With HSE, we obtain for rhombohedral BiFeO3 (R3c) a unit-cell volume (hexagonal axes, Z = 6) of 376.6 Å³.
With MACE-MPA-0 (machine-learned potential), we obtain for Mg2HgSe3 (Cc) a volume of the unit cell of 681.4 Å³ and a number of atoms in the cell of 24.
Calculations on MgSnAs2 (P3m1) with GGA-PBE yield a cell volume V (4 atoms) of 114.7 Å³.
With r²SCAN, we obtain for TiNiCu2 (P4/nmm) a unit-cell volume (8 atoms) of 99.32 Å³.
With r²SCAN, we obtain for Sc5N4F (I4/m) a cell volume V of 231.0 Å³, a number of formula units Z of 2 and a volume per atom of 11.55 Å³.
Calculations on C15 TaCo2 (Fd-3m) with PET-OMat-S (machine-learned potential) yield a unit cell volume (24 atoms) of 303.1 Å³.
With r²SCAN, we obtain for Ni (Fm-3m) a cell volume V of 42.03 Å³ and a number of atoms in the cell of 4.
Calculations on Mg2HfO4 (C2/m) with MACE-MPA-0 (machine-learned potential) yield a conventional cell volume of 184.3 Å³ and a number of formula units Z of 2.